DFT results

| Crystal | Symmetry | Functional | Result | expt. |
|---|---|---|---|---|
| Mg7Mn5V4O16 | P4mm | r²SCAN+U | modulus of rigidity (G) 99 GPa; E-modulus 248 GPa | - |
| monoclinic IrSi (iridium monosilicide) | P2₁/c, #14 | r2SCAN meta-GGA | modulus of rigidity (G) 105 GPa; E-modulus 273 GPa; Poisson's ratio (μ) 0.30; volumetric mass density 13.3 g/cm3; incompressibility K 212 GPa; universal anisotropy index (5G_V/GR + KV/KR − 6) 0.80 | IrSi (MnP type, Pnma): density = 13.067 g/cm³ (X-ray density) |
| LaY2Se3 | P-3m1 | r²SCAN+rVV10 | modulus of rigidity (G) 36.3 GPa; E-modulus 95.0 GPa; Poisson's ratio (μ) 0.31; volumetric mass density 6.12 g/cm3; incompressibility K 82.6 GPa; universal anisotropy index (5G_V/GR + KV/KR − 6) 4.2 | - |
| trigonal Mn₂N (dimanganese nitride) | P3̄1m, #162 | r2SCAN meta-GGA | modulus of rigidity (G) 84.8 GPa; E-modulus 201 GPa; Poisson's ratio (μ) 0.19; volumetric mass density 6.18 g/cm3; incompressibility K 107 GPa; universal anisotropy index (5G_V/GR + KV/KR − 6) 0.01 | Mn2N (phase not stated): density = 6.51 g/cm³ (X-ray) |
| monoclinic CuNiMoO₅ | C2/c, #15 | r2SCAN meta-GGA | modulus of rigidity (G) 40 GPa; E-modulus 104 GPa | - |
| rhombohedral PdGaO₂ | R3̄m, #166 | r2SCAN meta-GGA | modulus of rigidity (G) 79.0 GPa; E-modulus 208 GPa; Poisson's ratio (μ) 0.32; volumetric mass density 7.66 g/cm3; incompressibility K 183 GPa; universal anisotropy index (5G_V/GR + KV/KR − 6) 1.9 | - |
| trigonal YCrIrO₆ | P3̄1c, #163 | r²SCAN+U | modulus of rigidity (G) 66.3 GPa; E-modulus 175 GPa; Poisson's ratio (μ) 0.32; volumetric mass density 6.57 g/cm3; incompressibility K 157 GPa; universal anisotropy index (5G_V/GR + KV/KR − 6) 0.49 | - |
| rhombohedral PdSi₁₂As₆ | R3̄, #148 | r2SCAN meta-GGA | modulus of rigidity (G) 30 GPa; E-modulus 78.3 GPa | - |
| hexagonal Pd₂Ga | P6₃/mmc, #194 | r2SCAN meta-GGA | modulus of rigidity (G) 28.2 GPa; E-modulus 80.2 GPa; Poisson's ratio (μ) 0.42; volumetric mass density 10.7 g/cm3; incompressibility K 168 GPa; universal anisotropy index (5G_V/GR + KV/KR − 6) 3.9 | - |
| YRu2P2 | I4/mmm | r2SCAN meta-GGA | modulus of rigidity (G) 107 GPa; E-modulus 266 GPa; Poisson's ratio (μ) 0.24; volumetric mass density 7.54 g/cm3; incompressibility K 167 GPa; universal anisotropy index (5G_V/GR + KV/KR − 6) 0.31 | - |
| tetragonal La₂SbO₂ | I4/mmm, #139 | r2SCAN meta-GGA | modulus of rigidity (G) 32.3 GPa; E-modulus 83.5 GPa; Poisson's ratio (μ) 0.29; volumetric mass density 6.21 g/cm3; incompressibility K 66.5 GPa; universal anisotropy index (5G_V/GR + KV/KR − 6) 0.39 | - |
| Au4InP10 | R3m | r2SCAN meta-GGA | modulus of rigidity (G) 43.4 GPa; E-modulus 113 GPa; Poisson's ratio (μ) 0.30; volumetric mass density 6.92 g/cm3; incompressibility K 92.4 GPa; universal anisotropy index (5G_V/GR + KV/KR − 6) 0.76 | - |
| rhombohedral SrZn(SO₄)₂ | R3̄, #148 | r2SCAN meta-GGA | modulus of rigidity (G) 38.4 GPa; E-modulus 96.8 GPa; Poisson's ratio (μ) 0.26; volumetric mass density 4.07 g/cm3; incompressibility K 65.9 GPa; universal anisotropy index (5G_V/GR + KV/KR − 6) 0.33 | - |
| rhombohedral TbAg₃Te₃ | R3̄, #148 | r²SCAN+rVV10 | modulus of rigidity (G) 17 GPa; E-modulus 46 GPa | - |
| ErAuAl | Pnma | r2SCAN meta-GGA | modulus of rigidity (G) 51.1 GPa; E-modulus 132 GPa; Poisson's ratio (μ) 0.29; volumetric mass density 10.7 g/cm3; incompressibility K 107 GPa; universal anisotropy index (5G_V/GR + KV/KR − 6) 0.23 | - |
| tetragonal LaMg₆Ag₂ | P4/mmm, #123 | r2SCAN meta-GGA | modulus of rigidity (G) 16.1 GPa; E-modulus 43.4 GPa; Poisson's ratio (μ) 0.35; volumetric mass density 3.95 g/cm3; incompressibility K 47.7 GPa; universal anisotropy index (5G_V/GR + KV/KR − 6) 5.9 | - |